BaPtZnIn₂ [P4/nmm] by r²SCAN → electrons per atom (filled shells, In 5s) 1.4, band centre from the Fermi level (filled shells, In 5s) -5.49 eV, electrons per atom (filled shells, In 5p) 2.5, band centre from the Fermi level (filled shells, In 5p) -2.47 eV
GaTiSe₃ [P2₁/m] by HSE06 → calculated band gap 0.87 eV
K₃NaTl₂I₆ [C2/m] by r2SCAN+rVV10 → electrons per atom (filled shells, K 3p) 6.0, band centre from the valence band top (filled shells, K 3p) -12.86 eV, electrons per atom (filled shells, Tl 6s) 2.0, band centre from the valence band top (filled shells, Tl 6s) -3.65 eV, electrons per atom (filled shells, Tl 6p) 1.0, electrons per atom (filled shells, I 5p) 5.6
La₂Pd₄CuP₃ [P-4m2] by r²SCAN → plasma frequency 3.51 eV, rms Fermi velocity 4.90 ×10⁵ m/s, resistivity times mean free path 20.3 ×10⁻¹⁶ Ω m², lowest plasma frequency 1.93 eV, highest plasma frequency 4.07 eV, resistivity times mean free path along best axis 15.1 ×10⁻¹⁶ Ω m²
Sr4Ce3PaN8 [R-3m] by r²SCAN → states at the Fermi level 0.56 per eV per atom
Fe9Al2Ga [P-3m1] by HISS → density of states within about 0.4 eV of the Fermi level 0.364 states/eV per atom, spin polarisation near the Fermi level -34.20 %, largest spin moment on one atom 3.014 μB
MgZn₂BeO₄(110) surface [I-42m], outermost layer MgBeO₂, subsurface O, from the bulk band edges by HSE06 → surface electron affinity 2.83 eV
lanthanum zinc titanate [P2₁/c] by r²SCAN → distance to the next valence band 0.00 eV
Ba2NiGe [R3m], on the lattice of Ba2PdGe by r2SCAN+rVV10 → density of states within about 0.2 eV of the Fermi level 0.903 states/eV per atom, mean Fermi velocity 2.400 10⁵ m/s
CH₆Cl₆N₃Sb [P2₁/c] by r2SCAN+rVV10 → energy above hull 37 meV/atom, cohesive energy 3.42 eV/atom, density 2.35 g/cm³, formation energy with spin-orbit coupling -0.670 eV/atom
La₃Si₃Cl₂ [C2/m] by r2SCAN with spin–orbit coupling (remark: The undoped crystal's own electrons and holes change the coefficient by 10 μV/K or more up to 10²¹ per cm³ at 300 K, up to 10²¹ at 600 K and up to 10²¹ at 900 K, and the second set's often at heavier doping and lower temperature too. Those values, of which some even have their sign reversed, hang on the overlap, and on giving electrons and holes the same relaxation time. r2SCAN can close a real gap. HSE06 gives these bands no gap) → undoped Seebeck coefficient (best conducting, 300 K) -14 μV/K, undoped Seebeck coefficient (best conducting, 600 K) -25 μV/K, undoped Seebeck coefficient (best conducting, 900 K) -33 μV/K, undoped Seebeck coefficient (second, 300 K) 27 μV/K, undoped Seebeck coefficient (second, 600 K) 13 μV/K, undoped Seebeck coefficient (second, 900 K) -17 μV/K
CsKSiO₃ [P-1] by r²SCAN → mean Bader basin volume (Cs) 34.1 Å³, mean Bader basin volume (K) 19.9 Å³, mean Bader basin volume (Si) 3.1 Å³, mean Bader basin volume (O) 18.5 Å³
Zn(H₂PO₄)₂·2H₂O [P2₁/c] by r2SCAN+rVV10 → electron mass within layers 0.48 m_e, electron density of states mass 0.49 m_e, effective density of conduction states at 300 K 8.6e+18 per cm³, distance to the next conduction band 1.65 eV, hole mass 4.4 m_e, hole mass within layers 3.3 m_e
In₂GaAlSb₂P₂ [P1] by HSE06 → calculated smallest direct gap 1.322 eV
Li4Mn3Sb(PO4)4 [P1] by r2SCAN+U → mean Bader charge (Li) 0.91 e, mean Bader charge (Mn) 1.57 e, mean Bader charge (Sb) 1.45 e, mean Bader charge (P) 3.86 e, mean Bader charge (O) -1.58 e
Ir₃Si₂ [P-3m1] by LDA → energy of formation -0.64 eV per atom
Bi₂GeSe₄ [R-3m], missing Se atom (v_Se), Wyckoff 6c, x = 0, y = 0, z = 0.13, in the chemical potential limit that most favors the defect by r2SCAN+rVV10 with HSE06 band edges (remark: further charges may be stable) → formation energy with Fermi level in mid gap 0.91 eV
BaAsF [Cmcm], n-type conduction by HSE06 with spin–orbit coupling → Seebeck coefficient at 600 K (doping 1e+18 per cm³) 0 μV/K, Seebeck coefficient at 600 K (doping 1e+19 per cm³) 0 μV/K, Seebeck coefficient at 600 K (doping 1e+20 per cm³) 0 μV/K, Seebeck coefficient at 600 K (doping 1e+21 per cm³) 2 μV/K
SrHCl (001)/RbErS₂ (0001) interface by r2SCAN+rVV10 → work of separation 0.101 J/m², shortest distance across 3.70 Å, interface dipole 0.317 eV
La₂Ni₄GaSi [P-3m1] by r²SCAN → mean Bader charge (La) 1.44 e, mean Bader charge (Ni) -0.61 e, mean Bader charge (Ga) -0.14 e, mean Bader charge (Si) -0.30 e
monolayer WSSe (S side down) in contact with PdBi₂ by r2SCAN+rVV10 → unrelaxed work of separation 0.352 J/m², spacing 3.44 Å, work function of the contact 3.82 eV, change of vacuum level on adding the sheet -0.187 eV
Ba₂AuGa₃Ge₄ [P-4m2] by r²SCAN → mean interband ε2 from 800 to 2500 nm 25
Cd0.886Zn0.114Se [P63mc], random alloy by r2SCAN+rVV10 → mean nearest neighbour distances (Cd–Se) 2.64 Å, mean nearest neighbour distances (Zn–Se) 2.47 Å
Li₂YPuO₆ [R-3] by r²SCAN → electron density of states mass 15 m_e, effective density of conduction states at 300 K 1.5e+21 per cm³, distance to the next conduction band of its spin 0.00 eV, hole mass 5.7 m_e, hole density of states mass 15 m_e, effective density of valence states at 300 K 1.5e+21 per cm³